DFT results

- Sc3Te2Se2 (C2/m): r²SCAN+rVV10 small-sphere absorption in water over the 400–700 nm range 8.6 μm²/μm³, small-sphere absorption in water over the 700–1350 nm range 7.8 μm²/μm³
- Hf2Ni2InBi (#122): r2SCAN meta-GGA strongest infrared line wavenumber 216 1/cm, absolute infrared intensity of the most intense band 958 km/mol, total integrated IR intensity 1603 km/mol, maximum polar-mode LO frequency ω_LO 240 1/cm
- Er2Cu2In (#127): r2SCAN meta-GGA plasma energy ħω_p 4.06 eV, Fermi-surface rms average of v_F 4.03 ×10⁵ m/s, electrical resistivity times electron MFP 13.2 ×10⁻¹⁶ Ω m², minimum plasma energy ħω_p 3.33 eV, maximum plasma frequency 5.23 eV, electrical resistivity times electron mean free path (ρ·λ) for transport along the best axis 8.93 ×10⁻¹⁶ Ω m²
- Zn3ScAlO6 (#160), at 600 K: r2SCAN meta-GGA κ_ph 9.5 W/(m K), lattice contribution to thermal conductivity in the isotopically pure limit 9.7 W/(m K), κ_ph with boundary scattering for 100 nm grains 6.8 W/(m K), lattice heat diffusivity 2.8 mm²/s, C_V per unit volume 3.43 MJ/(m³ K), anharmonic phonon line width in % of frequency (heat-capacity-weighted average) 2.6
- Ba2Sr4Sb3O2 (I4/mmm): r²SCAN+rVV10 Re(ε) at 633 nm 5.6, ε_2 at 633 nm 0.81
- AgAlGeSe4 (#82): r²SCAN+SOC intrinsic a-axis conductivity normalised by the relaxation time τ at 900 K 0.00015 ×10¹⁸ per Ω m s, intrinsic electrical conductivity in the c direction divided by the relaxation time at 900 K 0.00018 ×10¹⁸ per Ω m s
- Sr2Ca2Bi2S (#139): HSE06 hybrid DFT frequency of the lowest Γ-point optical mode (negative values denote imaginary frequencies) 49.58 1/cm
- MgBe2S3 (#36): HSEsol average volume per atom 16.4 Å3/atom